Computed values

Task: estimate the DFT (PBEsol) result for InCr2Te4 in Fd-3m.
Answer: minimum eigenvalue of the electron-phonon resistivity tensor ρe-ph at 300 K 100.14 μΩ cm, average current spin polarisation with electron–phonon scattering alone -21 %, magnitude of the average transport spin polarization (electron–phonon scattering only) 21 % and maximum current spin polarization in any direction (electron–phonon scattering only) 21 %